compound & space group & theory & lowest optical phonon at the zone centre (negative if imaginary) [cm⁻¹] \\
\hline
Mg4BiAsN6 & Cm & PET-OMat-S+D3(BJ) (machine-learned potential) & 127.4 \\